{"formula": "Cs₂PtSb₂", "sg": "Cmcm", "xc": "r2SCAN+rVV10", "theoretical aV (lowest direct gap) [eV]": 2.11, "hydrostatic bulk modulus [GPa]": 17.8}
{"formula": "CaLaCuSe3", "sg": "Cmcm", "xc": "r2SCAN+rVV10", "theoretical aV (lowest direct gap) [eV]": -0.36, "hydrostatic bulk modulus [GPa]": 50.5}